Calculated properties

Q: What does r2SCAN give for Mg3Cu4Ga4 (space group Immm, No. 71)?
A: The energy above hull is 97 meV/atom, the cohesive energy is 3.03 eV/atom, the states at Fermi level is 0.28 per eV per atom, the unenhanced Sommerfeld coefficient is 7.3 mJ/(mol K²) and the density is 5.71 g/cm³.

Q: What does r2SCAN give for BaSrNi2As4 (space group Amm2, No. 38)?
A: The energy above hull is 21 meV/atom, the cohesive energy is 3.88 eV/atom, the states at Fermi level is 0.35 per eV per atom, the unenhanced Sommerfeld coefficient is 6.56 mJ/(mol K²) and the density is 6.40 g/cm³.

Q: What does r2SCAN give for ScNbC2 (space group R-3m, No. 166)?
A: The energy above hull is 0.0 meV/atom, the cohesive energy is 7.17 eV/atom, the states at Fermi level is 0.13 per eV per atom, the unenhanced Sommerfeld coefficient is 1.24 mJ/(mol K²) and the density is 5.71 g/cm³.

Task: estimate the r2SCAN result for Ta4AuSiC2 (space group P-6m2, No. 187).
Answer: energy above hull 91 meV/atom, cohesive energy 7.41 eV/atom, states at Fermi level 0.37 per eV per atom, unenhanced Sommerfeld coefficient 6.96 mJ/(mol K²), density 14.15 g/cm³ and formation energy with spin-orbit coupling -0.528 eV/atom

Q: What does r2SCAN give for CrHfN2 (space group R-3m, No. 166)?
A: The energy above hull is 65 meV/atom, the cohesive energy is 6.18 eV/atom, the states at Fermi level is 0.22 per eV per atom, the unenhanced Sommerfeld coefficient is 2.04 mJ/(mol K²), the density is 10.52 g/cm³ and the formation energy with spin-orbit coupling is -1.324 eV/atom.

Task: estimate the r2SCAN result for Am4ZrO10 (space group R-3m).
Answer: energy above hull 32 meV/atom, cohesive energy 6.07 eV/atom, states at Fermi level 0.59 per eV per atom, unenhanced Sommerfeld coefficient 20.8 mJ/(mol K²), density 10.76 g/cm³ and formation energy with spin-orbit coupling -3.287 eV/atom

Q: What does r2SCAN give for Tl2MnPaS4 (space group P2/m, No. 10)?
A: The energy above hull is 69 meV/atom, the cohesive energy is 4.33 eV/atom, the states at Fermi level is 0.21 per eV per atom, the unenhanced Sommerfeld coefficient is 3.92 mJ/(mol K²), the density is 6.84 g/cm³ and the formation energy with spin-orbit coupling is -1.104 eV/atom.

Task: estimate the r2SCAN result for HfNi4Zn8 (space group I4/mmm).
Answer: energy above hull 26 meV/atom, cohesive energy 3.07 eV/atom, states at Fermi level 0.49 per eV per atom, unenhanced Sommerfeld coefficient 14.8 mJ/(mol K²), density 9.06 g/cm³ and formation energy with spin-orbit coupling -0.245 eV/atom

Task: estimate the r2SCAN result for K2Mg3AcF12 (space group R-3m, No. 166).
Answer: energy above hull 100 meV/atom, cohesive energy 4.71 eV/atom, states at Fermi level 0.60 per eV per atom, unenhanced Sommerfeld coefficient 25.4 mJ/(mol K²), density 3.88 g/cm³ and formation energy with spin-orbit coupling -3.545 eV/atom

Task: estimate the r2SCAN result for Ca2MgSi2 (space group P4/mbm, No. 127).
Answer: energy above hull 87 meV/atom, cohesive energy 3.50 eV/atom, states at Fermi level 0.46 per eV per atom, unenhanced Sommerfeld coefficient 5.45 mJ/(mol K²) and density 2.27 g/cm³

Task: estimate the r2SCAN result for BaAgO2 (space group P4/mmm, No. 123).
Answer: energy above hull 0.0 meV/atom, cohesive energy 4.27 eV/atom, states at Fermi level 0.15 per eV per atom, unenhanced Sommerfeld coefficient 1.40 mJ/(mol K²) and density 6.87 g/cm³

Task: estimate the r2SCAN result for Ti8FeZn3 (space group P4/mmm, No. 123).
Answer: energy above hull 11 meV/atom, cohesive energy 4.04 eV/atom, states at Fermi level 0.75 per eV per atom, unenhanced Sommerfeld coefficient 21.4 mJ/(mol K²) and density 5.65 g/cm³